{"compound": "tetragonal Ta8Si", "space_group": "I4/mmm, tetragonal", "method": "PET-OMat-S (machine-learned potential)", "unit cell volume [Å³]": 319.2, "number of formula units Z": 2, "volume per atom [Å³]": 17.73}